Computed values

Task: estimate the PBEsol+SOC result for RbCeS2 in #166.
Answer: net spin moment 0.24 μB per atom

Q: What does r2SCAN give for Ba2ZnTeO6 in #225?
A: The r2SCAN electronic dielectric constant is 4.28.

Q: What does r2SCAN+rVV10 give for Cs2Cu2US4 in #12?
A: The E_f is -1.31 eV/atom.

Task: estimate the r2SCAN+rVV10 result for RbPuGeS3 in #11.
Answer: density-of-states mass of conduction electrons 1.6 m0, electron effective density of states (Nc) at 300 K 5.2e+19 cm⁻³, energy separation to the next conduction band of the same spin 0.20 eV, energy separation to the opposite-spin conduction band minimum 0.04 eV, mh* 14 m0 and hole density-of-states effective mass 9.2 m0

Task: estimate the HSE06 result for LaSnF7 in #14.
Answer: theoretical Eg 7.83 eV

Q: What does r2SCAN + SOC give for ordered Hg0.25Cd0.75O in #31 (remark: The undoped crystal's own electrons and holes change the coefficient by 10 μV/K or more up to 10²⁰ per cm³ at 300 K, up to 10²⁰ at 600 K and up to 10²¹ at 900 K, and the second set's often at heavier doping and lower temperature too. Those values, of which some even have their sign reversed, hang on the gap, and on giving electrons and holes the same relaxation time. r2SCAN usually makes a gap too narrow. HSE06 gives these bands a gap of 0.56 eV)?
A: The intrinsic Seebeck coefficient along the c axis at 300 K is -91 uV/K, the intrinsic Seebeck coefficient along the c axis at 600 K is -89 uV/K and the intrinsic Seebeck coefficient along the c axis at 900 K is -89 uV/K.

Task: estimate the r2SCAN result for h-ZrRuP.
Answer: compression modulus 224 GPa

Task: estimate the r2SCAN result for ScTa2Fe3 in P4/mmm.
Answer: scandium 3d occupation number per atom 1.9, occupied Sc 3d band center relative to the Fermi level -1.81 eV, tantalum 5d occupation number per atom 4.1, occupied Ta 5d band center relative to the Fermi level -2.84 eV, iron 3d occupation number per atom 6.9 and occupied Fe 3d band center relative to the Fermi level -1.92 eV

Task: estimate the r2SCAN + SOC result for Ge3As2P in #12.
Answer: spin splitting ΔEVB 0.00 meV, k-linear spin-splitting coefficient of the valence band 0.00 eV Å, SOC-induced conduction-band spin splitting 0.00 meV and k-linear conduction-band spin-splitting coefficient 0.00 eV Å

Task: estimate the HSE06 + SOC result for C in #166.
Answer: undoped conductivity σ divided by scattering time τ at 300 K 18 ×10¹⁸ per Ω m s, undoped conductivity σ divided by scattering time τ at 600 K 26 ×10¹⁸ per Ω m s and undoped conductivity σ divided by scattering time τ at 900 K 34 ×10¹⁸ per Ω m s

Task: estimate the HSE03 result for Zr3FeRh2 in P4/mmm.
Answer: net spin moment 0.40 μB per atom

Task: estimate the r2SCAN+rVV10 with HSE06 band edges result for the CaZn2As2(0001)/MgS(100) heterointerface.
Answer: valence band offset of CaZn2As2 with respect to MgS 2.26 eV and conduction band offset of CaZn2As2 with respect to MgS -0.361 eV

Q: What does r2SCAN give for MgAgSb in #62?
A: The average QTAIM atomic volume of Mg is 7.4 Å³, the average QTAIM atomic volume of Ag is 21.9 Å³ and the average QTAIM atomic volume of Sb is 37.9 Å³.

Q: What does r2SCAN + SOC give for Zr4V4Ni3Ru in #38?
A: The m_orb(Ru) for M ∥ a is -0.002 μB.

Q: What does r2SCAN give for MgCd4Te2S3 in #8 (remark: doubtful)?
A: The orientationally averaged electronic relative permittivity εr,∞ is 5.897 and the direction-averaged n(0) is 2.428.

Q: What does r2SCAN give for Ag4Au8Ga in #25?
A: The gallium 4p occupation number per atom is 2.2 and the occupied Ga 4p band center relative to the Fermi level is -3.43 eV.